Calculated properties

## CeScO2Se (P4mm)
r2SCAN results
Ce 5d electron count per atom (filled states): 1.3
mean energy of the filled cerium 5d states measured from the valence band edge: -4.80 eV
Ce 4f electron count per atom (filled states): 1.2
mean energy of the filled cerium 4f states measured from the valence band edge: -0.46 eV
Sc 3d electron count per atom (filled states): 1.2
mean energy of the filled scandium 3d states measured from the valence band edge: -5.03 eV

## ScRhF6 (R-3), electrons in the conduction band
r2SCAN with spin–orbit coupling results
Seebeck coefficient α for a doping density of 1e+18/cm³ at 300 K: -752 uV/K
Seebeck coefficient α for a doping density of 1e+19/cm³ at 300 K: -554 uV/K
Seebeck coefficient α for a doping density of 1e+20/cm³ at 300 K: -356 uV/K
Seebeck coefficient α for a doping density of 1e+21/cm³ at 300 K: -158 uV/K

## Ba3C (P63/mcm)
r2SCAN+D3 results
mass density: 3.76 g/cm³
energy relative to competing phases: 333 meV per atom
Fermi-level density of states: 0.54 per eV per atom

## titanite-type CaGe2O5 (C2/c)
HSE06 results
computed band gap E_g: 4.58 eV

## Pt3B (P6322)
r2SCAN results
volume: 13.7 Å³ per atom

## huntite-type TmAl3(BO3)4
r2SCAN results
remark: 4f levels left out
first-order pressure coefficient of the electronic gap: 11.2 meV/GPa
computed derivative of the band gap with respect to ln V: -2.24 eV
computed direct band gap deformation potential ∂E_g,dir/∂ln V: -2.22 eV
K: 200 GPa

## Ca2CuIrO6 (P21/c)
r2SCAN results
logarithmic volume derivative of the magnetic moment: 0.13
K: 140 GPa

## Fe2Pd5Pt (I4/mmm)
PBEsol results
ΔH_f: -0.11 eV/atom

## V5Mo4Mn (P4/mmm), Va_Mo⁰, Wyckoff position 2h (0.5, 0.5, 0.1), in the Mo-rich limit
r2SCAN results
remark: ends as V on Mo's site beside a vacancy of V
defect formation energy: 3.62 eV

## Y3Au2Zn (P4/mmm)
r2SCAN results
Y 4d electron count per atom (filled states): 2.3
E_F-referenced center of mass of the occupied Y 4d partial DOS: -2.32 eV
Au 5d electron count per atom (filled states): 9.6
E_F-referenced center of mass of the occupied Au 5d partial DOS: -5.08 eV
Zn 3d electron count per atom (filled states): 9.9
E_F-referenced center of mass of the occupied Zn 3d partial DOS: -7.24 eV

## Zr2MnCu (P4/mmm)
r2SCAN results
modulus of elasticity in shear: 35.4 GPa
E: 95.2 GPa
Poisson's ratio (μ): 0.34
mass density: 6.89 g/cm³
K: 101 GPa
A^U: 1.3

## Ni2In-type SrF2, electrons in the conduction band
r2SCAN with spin–orbit coupling results
Seebeck coefficient α for a doping density of 1e+18/cm³ at 300 K: -413 uV/K
Seebeck coefficient α for a doping density of 1e+19/cm³ at 300 K: -221 uV/K
Seebeck coefficient α for a doping density of 1e+20/cm³ at 300 K: -73 uV/K

## Sc(TeO3)F (Pnna), at 600 K
r2SCAN results
phonon thermal conductivity in the a direction inside one 100 nm grain: 1.6 W/m·K
intragrain lattice thermal conductivity along b for a grain size of 100 nm: 1.4 W/m·K
grain-interior phonon thermal conductivity parallel to c at 100 nm grain size: 1.8 W/m·K

## Ta4AuC3 (P63/mmc)
r2SCAN results
unscreened Drude plasma frequency ħω_p: 4.21 eV
minimum unscreened ħω_p over polarizations: 2.96 eV
lowest plasmon energy: 20.49 eV
α_s (opaque sample): 40 %
T_vis of a 10 nm film: 20 %
bandwidth of hyperbolic dispersion: 0.00 eV

## La3Rh7P4 (C2/m)
r2SCAN results
mean atoms-in-molecules (AIM) charge on La: 1.53 e
mean atoms-in-molecules (AIM) charge on Rh: -0.36 e
mean atoms-in-molecules (AIM) charge on P: -0.51 e

## Sr3CaHf4O12 (Pm), Al_Hf, multiplicity 2, Wyckoff letter c, fractional position 0.99, 0.25, 0.47
r2SCAN with HSE06 band edges results
zero-phonon line energy E_ZPL for capture of an electron by the defect with charge 0: 4.72 eV
structural relaxation energy after a defect of charge 0 captures an electron: 1.22 eV
mean energy of the phonons coupled to electron capture by a center of charge 0: 55 meV
lower bound on the HR factor for electron capture at charge 0: 22.2
classical CC-diagram barrier to nonradiative electron trapping by a defect of charge 0: 2.50 eV
vertical emission energy for radiative electron capture by the 0 state: 3.50 eV

## InCrF4 (C2/m)
r2SCAN+U+rVV10 results
specific heat at constant volume at 298 K: 0.516 J/(g K)

## Ca3Rh3Ge8 (C2/m)
r2SCAN results
N_3d(E_F) of Ca in states/(eV·Ca atom): 0.22
N_4d(E_F) of Rh in states/(eV·Rh atom): 0.44
N_4s(E_F) of Ge in states/(eV·Ge atom): 0.072
N_4p(E_F) of Ge in states/(eV·Ge atom): 0.30

## (01-15) WO3 surface (R3c)
r2SCAN results
remark: perhaps lowered by a distortion
E_surf: 0.69 J/m²

## ScAgGa (P-6m2), Va_Sc⁰, 36-atom simulation cell
HSE06 results
electronic DOS in a window of about ±0.4 eV centered on the Fermi energy: 0.405 states/eV per atom

## AgBiP2O7 (P21/c)
r2SCAN results
mean atoms-in-molecules (AIM) charge on Ag: 0.74 e
mean atoms-in-molecules (AIM) charge on Bi: 2.19 e
mean atoms-in-molecules (AIM) charge on P: 3.86 e
mean atoms-in-molecules (AIM) charge on O: -1.52 e

## rhombohedral YOF(0001)/orthorhombic YCuS2(001) interface
r2SCAN+rVV10 results
work per unit area to separate the interface into two free surfaces: 0.376 J/m²
shortest nearest-neighbor distance across the interface: 2.04 angstrom
interface dipole: -0.124 eV

## half-Heusler DyPtSb, Sn_Sb, optimal growth conditions for forming the defect
r2SCAN with HSE06 band edges results
formation energy (charge 0, Fermi level at VBM): -0.06 eV
formation energy (charge -1, Fermi level at VBM): -0.05 eV

## MgBe2Te3 (Cc), I_Te, 4a (0.36, 0.4, 0.1), allowed μ_i giving the lowest defect ΔH_f
r2SCAN+rVV10 with HSE06 band edges results
defect formation enthalpy with the Fermi energy at midgap: 1.10 eV

## (110) face-centered cubic Ru surface, 8.0 Å thick film
PBEsol results
E_surf: 3.20 J/m²

## CaRh3Ge6 (Cmcm)
r2SCAN results
nearest-neighbour Rh–Ge distance: 2.32 angstrom
nearest-neighbour Ca–Ge distance: 3.08 angstrom

## SrIr2BeB (Fdd2)
PBEsol results
bulk modulus B: 145 GPa

## Ba6Sn2NS (Fm-3m)
r2SCAN+rVV10 results
unscreened Drude plasma frequency ħω_p: 1.86 eV
lowest plasmon energy: 4.15 eV
width of the transparency window above the plasmon: 0.00 eV
α_s (opaque sample): 66 %
T_vis of a 10 nm film: 39 %
absorptive part ε_2 of the interband dielectric function averaged from 800 to 2500 nm: 3.5

## Ca6PdO8 (Fm-3m)
r2SCAN results
K/μ: 1.63
longitudinal elastic wave velocity (v_l): 7.41 km/s
shear wave velocity: 4.31 km/s
average elastic wave velocity v_m: 4.78 km/s
characteristic Debye temperature Θ: 590 K
minimum lattice thermal conductivity: 1.5 W/m·K

## SiS2 (P21/c), Va_Si, optimal growth conditions for forming the defect
r2SCAN+rVV10 with HSE06 band edges results
remark: further charges may be stable
formation energy (charge -4, Fermi level at VBM): 16.05 eV

## SrAu2GeSe4 (I222)
r2SCAN+rVV10 results
c-axis hole effective mass: 0.29 m_0
hole effective mass along b: 0.49 m_0
effective hole mass parallel to a: 1.9 m_0

## Sr2Cu6ZnAl (C2/m)
r2SCAN results
density of states at the Fermi level: 0.39 per eV per atom